At the r²SCAN+U shifted to the HSE06 gap level, Mg3Fe3(AsO4)4 in P21/c shows a refractive index at 589 nm for light polarized along a of 1.78, a refractive index along the b axis at 589 nm of 1.80 and a RI (λ = 589 nm, ⊥ ab plane) of 1.82.
At the r²SCAN shifted to the HSE06 gap level, orthorhombic RbKZnH<sub>4</sub> in Cmcm shows a refractive index at 589 nm for light polarized along a of 1.71, a refractive index along the b axis at 589 nm of 1.72 and a c-axis refractive index at 589 nm of 1.71.
At the r²SCAN+U shifted to the HSE06 gap level, LiCrV2O7 in C2 shows a n(589 nm) at 7° from the a axis of 2.17, a refractive index along the b axis at 589 nm of 2.28 and a refractive index at 589 nm nearly normal to the ab plane of 2.30.
According to r²SCAN+U shifted to the HSE06 gap, monoclinic BaAlUO<sub>5</sub> in C2/c has a n(589 nm) at 15° from the a axis of 1.88, a refractive index along the b axis at 589 nm of 1.91 and a principal index of refraction at λ = 589 nm with vibration direction 39° from c of 1.92.
At the r²SCAN+rVV10 shifted to the HSE06 gap level, tetragonal Fr<sub>2</sub>ScBr<sub>5</sub> in P4/mmm shows a RI at 589 nm (polarization ⊥ c) of 1.82 and a c-axis refractive index at 589 nm of 1.81.
According to r²SCAN+U+rVV10 shifted to the HSE06 gap, ZnMnCl4 in P2/m has a RI (λ = 589 nm, ⊥ ab plane) of 1.84, a refractive index along the b axis at 589 nm of 1.89 and a refractive index at 589 nm for light polarized along a of 1.89.
At the r²SCAN+rVV10 shifted to the HSE06 gap level, CuH2P2O7 in C2/c shows a refractive index along the b axis at 589 nm of 1.63, a principal index of refraction at λ = 589 nm with vibration direction 31° from c of 1.63 and a n(589 nm) at 13° from the a axis of 1.66.
According to r²SCAN+rVV10 shifted to the HSE06 gap, Na2NdPmTe4 in P2/m has a RI (λ = 589 nm, ⊥ ab plane) of 2.84, a refractive index along the b axis at 589 nm of 3.18 and a refractive index at 589 nm for light polarized along a of 3.18.
According to r²SCAN+rVV10 shifted to the HSE06 gap, V2MoO8 in Cmm2 has a refractive index at 589 nm for light polarized along a of 2.57, a refractive index along the b axis at 589 nm of 2.66 and a c-axis refractive index at 589 nm of 2.39.
According to r²SCAN+rVV10 shifted to the HSE06 gap, rhombohedral Cs<sub>4</sub>GeCl<sub>6</sub> in R-3c has a RI at 589 nm (polarization ⊥ c) of 1.78 and a c-axis refractive index at 589 nm of 1.79.
At the r²SCAN+rVV10 shifted to the HSE06 gap level, monoclinic SiH<sub>2</sub>Br<sub>6</sub> in C2/c shows a n(589 nm) for E ⊥ bc of 1.75, a refractive index along the b axis at 589 nm of 1.81 and a c-axis refractive index at 589 nm of 1.83.
According to r²SCAN+rVV10 shifted to the HSE06 gap, BaCaCdBi2 in Cmc21 has a refractive index at 589 nm for light polarized along a of 4.81, a refractive index along the b axis at 589 nm of 4.80 and a c-axis refractive index at 589 nm of 4.94.
At the r²SCAN+rVV10 shifted to the HSE06 gap level, tetragonal phosphorus(V) chloride shows a RI at 589 nm (polarization ⊥ c) of 1.84 and a c-axis refractive index at 589 nm of 1.86. Measurements on PCl5 (P4/n) find a refractive index of 1.674 (tetragonal, single crystal, at 589 nm, in the basal plane) and a refractive index of 1.708 (tetragonal, single crystal, at 589 nm, along c).
According to r²SCAN+rVV10 shifted to the HSE06 gap, BaLaAuS3 in Cmcm has a refractive index at 589 nm for light polarized along a of 2.75, a refractive index along the b axis at 589 nm of 2.65 and a c-axis refractive index at 589 nm of 2.71.
According to r²SCAN shifted to the HSE06 gap, tetragonal Hf<sub>2</sub>Pt<sub>2</sub>AlSb in I-42d has a RI at 589 nm (polarization ⊥ c) of 4.93 and a c-axis refractive index at 589 nm of 4.95.
At the r²SCAN+rVV10 shifted to the HSE06 gap level, monoclinic Cs<sub>4</sub>Tc<sub>6</sub>Se<sub>13</sub> in C2/c shows a refractive index along the b axis at 589 nm of 3.37, a n(589 nm) at 35° from the a axis of 3.54 and a principal index of refraction at λ = 589 nm with vibration direction 24° from c of 3.65.
According to r²SCAN+U shifted to the HSE06 gap, Co2P3O10 in P-1 has a n(589 nm) at 53° from the a axis of 1.56, a refractive index at 589 nm for light polarized at 43° to b of 1.36 and a n(589 nm) at 38° from the a axis of 1.68.
At the r²SCAN+rVV10 shifted to the HSE06 gap level, RbLiCdSe2 in I-4m2 shows a RI at 589 nm (polarization ⊥ c) of 2.35 and a c-axis refractive index at 589 nm of 2.36.
According to r²SCAN shifted to the HSE06 gap, orthorhombic BaSmCuS<sub>3</sub> in Cmcm has a refractive index at 589 nm for light polarized along a of 2.61, a refractive index along the b axis at 589 nm of 2.51 and a c-axis refractive index at 589 nm of 2.60.
At the r²SCAN+rVV10 shifted to the HSE06 gap level, tetragonal CeYO<sub>2</sub>Br<sub>2</sub> in P4mm shows a RI at 589 nm (polarization ⊥ c) of 1.95 and a c-axis refractive index at 589 nm of 1.89.
At the r²SCAN shifted to the HSE06 gap level, monoclinic Na<sub>3</sub>BiHg<sub>2</sub>O<sub>6</sub> in C2/m shows a principal index of refraction at λ = 589 nm with vibration direction 11° from c of 2.20, a n(589 nm) at 11° from the a axis of 2.30 and a refractive index along the b axis at 589 nm of 2.34.
At the r²SCAN+rVV10 shifted to the HSE06 gap level, C3H8CaNO7P in P21, no. 4 shows a n(589 nm) at 25° from the a axis of 1.57, a principal index of refraction at λ = 589 nm with vibration direction 10° from c of 1.63 and a refractive index along the b axis at 589 nm of 1.63.
According to r²SCAN+U shifted to the HSE06 gap, rhombohedral CoRuF<sub>6</sub> in R-3 has a RI at 589 nm (polarization ⊥ c) of 1.79 and a c-axis refractive index at 589 nm of 1.81.
According to r²SCAN+rVV10 shifted to the HSE06 gap, Rb2CaCdSb2 in Ibam has a refractive index at 589 nm for light polarized along a of 3.57, a refractive index along the b axis at 589 nm of 3.28 and a c-axis refractive index at 589 nm of 3.67.